formula & space group & functional & result \\
\hline
Zr2C (dizirconium carbide) & R-3m & hybrid DFT (HSE06) & cell volume (hexagonal axes, 9 atoms) 154.5 Å³; volume per atom 17.16 Å³ \\
Ta3Ru & P4/mmm & OFR2 & unit cell volume 66.43 Å³; number of atoms in the cell 4 \\
Ga2 Pt1 Rh3 & P2/m & optPBE-vdW & cell volume V 86.99 Å³; number of atoms in the cell 6; volume per atom 14.50 Å³ \\
La2MgTiO6 (lanthanum magnesium titanate) & Pmma & DFT (r2SCAN) & cell volume V (20 atoms) 243.8 Å³ \\
Hf1 N5 Zr4 & I4/mmm & DFT (r2SCAN) & volume of the conventional unit cell 239.1 Å³; number of formula units Z 2 \\
Rh3 Sn1 Ta12 & Fm-3 & DFT (PBEsol) & volume of the conventional unit cell (64 atoms) 1093 Å³ \\
Ag1 F8 Sc1 Sr2 & I4/mmm & r2SCAN+D3(BJ)-ATM & conventional cell volume 343.1 Å³; number of atoms in the cell 24 \\
YRhGa & Pnma & DFT (r2SCAN) & unit cell volume (12 atoms) 226.0 Å³ \\
Al2 Fe3 Mn1 V1 W1 & R3m & DFT (r2SCAN) & volume of the conventional unit cell (hexagonal axes, 24 atoms) 284.2 Å³; volume per atom 11.84 Å³ \\
cubic germanium selenide & - & optB88-vdW & unit cell volume (8 atoms) 187.6 Å³ \\
SiTe2 & I41/acd & DFT (r2SCAN) & unit cell volume (Z = 32) 3465 Å³; volume per atom 36.09 Å³ \\
Cu1 Hf1 Ni4 & F-43m & DFT (r2SCAN) & volume of the unit cell 292.6 Å³; number of formula units Z 4 \\
Y2Se3 (yttrium(III) selenide) & Ia-3 & hybrid DFT (HSE06) & volume of the conventional unit cell (80 atoms) 2321 Å³; volume per atom 29.01 Å³ \\
Sc2O2S (scandium oxysulfide) & P-3m1 & LAK & volume of the conventional unit cell (5 atoms) 69.60 Å³ \\
Mn2 Zr7 & C2/m & DFT (r2SCAN) & unit cell volume (Z = 2) 363.7 Å³; volume per atom 20.21 Å³ \\
NiSn & P6/mmm & DFT (r2SCAN) & unit cell volume (6 atoms) 102.2 Å³ \\